Simulation summary

Formula & Symmetry & Method & Result \\
\hline
tetragonal Sc₂IrO₆ & #136 & GGA-PBEsol & unit cell volume 207.5 Å³; number of atoms in the cell 18 \\
tetragonal Ti₃VRu₂ & #123 & r²SCAN & unit cell volume (6 atoms) 89.28 Å³ \\
HfVN2 & P4/mmm & SevenNet-l3i5 (machine-learned potential) & cell volume V (Z = 1) 42.17 Å³ \\
HfNbMo3 & R3m & r²SCAN & volume of the unit cell (hexagonal axes, 15 atoms) 255.2 Å³ \\